compound & symmetry & case & functional & result & experimental value \\
\hline
Ta₂WCN₂ & P-6m2 & - & PBEsol & a 2.926 Å; cell length c 8.592 Å; ρ_calc 15.27 g/cm^3; mean distance to the closest neighbouring atom 2.183 Å & - \\
CuGaI₄ & C2/m & free-standing 2D crystal, 1 layer & PBE+D3(BJ) & cleavage energy Ecl 0.26 J m⁻² & - \\
Pb₃MgNb₂O₉ & P-3m1 & - & r2SCAN & mean atomic volume 13.1 A^3/atom & - \\
Hf3S4Se2 & C2/m & sheet, 2 layers & PET-MAD-S 1.6+D3(BJ) (machine-learned potential) & cleavage energy Ecl 0.35 J m⁻² & - \\
B2 YIn & Pm-3m & - & PET-OMAD-S (machine-learned potential) & B0 59 GPa & - \\
LiBaAl₃ & I4mm & - & PBEsol & ρ_calc 3.22 g/cm^3; density of states at the Fermi level 0.51 per eV per atom & - \\
LuScFe₃Co & R3m & - & r2SCAN & ρ_calc 8.25 g/cm^3; E_compound − E_competing phases 2 meV per atom; E_coh per atom 4.72 eV per atom; density of states at the Fermi level 0.29 per eV per atom & - \\
YRe₂ & Fd-3m & - & r2SCAN & heat of formation -0.20 eV per atom & YRe2 (P63/mmc): formation enthalpy -32.45 kcal/mol (298 K) \\